Simulation summary

compound & space group & case & experiment & method & remark & result \\
\hline
AuCu4Sn & F-43m & - & - & PBEsol & - & lowest zone-center optical phonon frequency (negative if imaginary) 48.64 cm^-1; λep 0.484; mean free path of electrons at 300 K 8.258 nm \\
beta-ZrSi & Cmcm & - & - & LDA & - & lowest zone-center optical phonon frequency (negative if imaginary) 162.3 cm^-1 \\
A15 V3Si & Pm-3n & -0.8% uniaxial deformation along [111] & - & r2SCAN & - & lowest zone-center optical phonon frequency (negative if imaginary) 100.7 cm^-1 \\
MgTi2Cu3 & P4/mmm & - & - & EAM (force field) & doubtful: it relaxed to a cell whose proportions differ from the given one's by over 8% & lowest zone-center optical phonon frequency (negative if imaginary) 95.37 cm^-1 \\
Hg4SeTe3 & Pmm2 & - & - & Stillinger-Weber (force field) & - & lowest zone-center optical phonon frequency (negative if imaginary) 38.81 cm^-1 \\
Nb2MoNi & P4/mmm & - & - & MACE-MPA-0 (machine-learned potential) & - & lowest zone-center optical phonon frequency (negative if imaginary) 97.36 cm^-1 \\
KIF & I4/mmm & - & - & r2SCAN & - & lowest zone-center optical phonon frequency (negative if imaginary) 45.59 cm^-1 \\
Co6RhNi & Pmm2 & - & - & MACE-MPA-0 (machine-learned potential) & - & lowest zone-center optical phonon frequency (negative if imaginary) 101.3 cm^-1 \\
wurtzite MgTe & - & under 2 GPa pressure & - & r2SCAN & - & lowest zone-center optical phonon frequency (negative if imaginary) 37.37 cm^-1; κl,avg (300 K) 10.42 W/mK; κL (⊥ c, 300 K) 9.773 W/mK; lattice thermal conductivity κL along c at 300 K 11.72 W/mK; direction-averaged lattice contribution to the thermal conductivity at 300 K with every element isotopically pure 10.83 W/mK \\
delta′-NbN & P63/mmc & +1.5% [1-100] uniaxial strain, lateral dimensions fixed & - & HSE06 & - & lowest zone-center optical phonon frequency (negative if imaginary) 168.5 cm^-1 \\
La2GaSn & Amm2 & - & - & SevenNet-l3i5 (machine-learned potential) & - & lowest zone-center optical phonon frequency (negative if imaginary) 49.78 cm^-1 \\
CsCuTe & P63/mmc & - & - & BEEF-vdW & - & lowest zone-center optical phonon frequency (negative if imaginary) 32.89 cm^-1 \\
Ti2W & I4/mmm & biaxially strained by -3% in the (001) plane & - & PBEsol & - & lowest zone-center optical phonon frequency (negative if imaginary) 182.3 cm^-1 \\
Sc2SiGeO7 & Cm & - & - & r2SCAN & - & lowest zone-center optical phonon frequency (negative if imaginary) 106.4 cm^-1; orientationally averaged electronic relative permittivity εr,∞ 3.448; isotropically averaged refractive index n(λ → ∞) 1.857 \\
BaZnGa3 & I-4m2 & - & - & PBEsol & - & lowest zone-center optical phonon frequency (negative if imaginary) 59.10 cm^-1 \\
Ni7Ag & Fm-3m & - & - & MACE-MPA-0 (machine-learned potential) & - & lowest zone-center optical phonon frequency (negative if imaginary) 97.84 cm^-1 \\
Sr2PdCu & R3m & - & - & HSE12 & - & lowest zone-center optical phonon frequency (negative if imaginary) 70.72 cm^-1 \\
K2GeBr4 & C2/m & on the lattice of K2SnBr4 & - & r2SCAN & - & lowest zone-center optical phonon frequency (negative if imaginary) -86.80 cm^-1 \\
Mg5S4Te & I-4m2 & biaxially strained by +2.25% in the (001) plane & - & SevenNet-0 (machine-learned potential) & - & lowest zone-center optical phonon frequency (negative if imaginary) 53.44 cm^-1 \\
LaCo & R-3m & - & - & PBEsol & - & lowest zone-center optical phonon frequency (negative if imaginary) 33.17 cm^-1 \\
TaPt3 & Pm-3m & - & - & WC & - & lowest zone-center optical phonon frequency (negative if imaginary) 102.6 cm^-1 \\
zircon-type YVO4 & - & sheared by +1.5% between the [001] and [100] axes & - & PBEsol & - & lowest zone-center optical phonon frequency (negative if imaginary) 88.61 cm^-1 \\
Al2BP3 & P3m1 & under 6 GPa pressure & - & r2SCAN & - & lowest zone-center optical phonon frequency (negative if imaginary) 91.35 cm^-1; κl,avg (300 K) 43.18 W/mK; κL (⊥ c, 300 K) 43.88 W/mK; lattice thermal conductivity κL along c at 300 K 41.78 W/mK; direction-averaged lattice contribution to the thermal conductivity at 300 K with every element isotopically pure 43.44 W/mK \\
CaO2 & C2/c & +3% [010] uniaxial strain, lateral dimensions fixed & unstrained CaO2 (tetragonal, I4/mmm): refractive index 1.895 (at 589 nm) & PBEsol & - & lowest zone-center optical phonon frequency (negative if imaginary) 160.5 cm^-1; orientationally averaged electronic relative permittivity εr,∞ 3.452; isotropically averaged refractive index n(λ → ∞) 1.858 \\
Ti3MoNi2 & P4/mmm & - & - & PET-OMat-S (machine-learned potential) & - & lowest zone-center optical phonon frequency (negative if imaginary) 89.72 cm^-1 \\
Ag2CdVTe4 & I-42m & - & - & PBEsol & - & lowest zone-center optical phonon frequency (negative if imaginary) 30.07 cm^-1 \\
Pb6SSe5 & C2/m & +1% biaxial strain in the (100) plane, other dimensions held & - & GFN1-xTB (tight binding) & - & lowest zone-center optical phonon frequency (negative if imaginary) -85.14 cm^-1 \\
TiMoP2 & P-3m1 & - & - & PBEsol & - & lowest zone-center optical phonon frequency (negative if imaginary) 227.3 cm^-1; ab-plane electron-phonon resistivity at 300 K 28.66 μΩ cm; ρc (phonon-limited, 300 K) 32.12 μΩ cm; λep 0.323; mean free path of electrons at 300 K 6.352 nm \\
ZnBeSe2 & I-42d & sheared by +4.5% between the [110] and [001] axes & - & r²SCAN+D3(BJ) & - & lowest zone-center optical phonon frequency (negative if imaginary) 89.57 cm^-1; orientationally averaged electronic relative permittivity εr,∞ 6.021; isotropically averaged refractive index n(λ → ∞) 2.454 \\
hexagonal Sc3In & P63/mmc & - & - & PBEsol & - & lowest zone-center optical phonon frequency (negative if imaginary) 87.15 cm^-1 \\
NaCl-type InP & - & -2.25% uniaxial deformation along [111] & - & PBEsol & - & lowest zone-center optical phonon frequency (negative if imaginary) 173.6 cm^-1 \\
Rb4GaBr5 & I4 & at the lattice parameters of K4GaBr5 & - & PET-OMat-S (machine-learned potential) & - & lowest zone-center optical phonon frequency (negative if imaginary) 36.58 cm^-1 \\